Calculations on KCuHg2Cl8 in P-1 with r2SCAN+rVV10 yield a volume of 27.6 Å³/atom.
With r2SCAN meta-GGA, we obtain for NbPdAs2 in Pnma a nearest neighbours (Pd–As) of 2.52 Å and a nearest neighbours (Nb–As) of 2.64 Å.